DFT results

r2SCAN meta-GGA run on Na2C3O2 (C2/c) finished: mean atoms-in-molecules (AIM) charge on Na = 0.89 e, mean atoms-in-molecules (AIM) charge on C = 0.29 e, mean atoms-in-molecules (AIM) charge on O = -1.32 e
r2SCAN meta-GGA run on Ra3PbS4O16 (Pm) finished: mean atoms-in-molecules (AIM) charge on Ra = 1.76 e, mean atoms-in-molecules (AIM) charge on Pb = 1.62 e, mean atoms-in-molecules (AIM) charge on S = 4.06 e, mean atoms-in-molecules (AIM) charge on O = -1.45 e